cubic CdS(110)/K3AuO(110) stack by r2SCAN+rVV10 with HSE06 band edges -> ΔEv (CdS relative to K3AuO) -1.42 eV, ΔEc (CdS relative to K3AuO) -0.72 eV
tetragonal PbTiO3(100)/MgAl2O4(100) stack by r2SCAN+rVV10 with HSE06 band edges -> ΔEv (PbTiO3 relative to MgAl2O4) 1.89 eV, ΔEc (PbTiO3 relative to MgAl2O4) -2.52 eV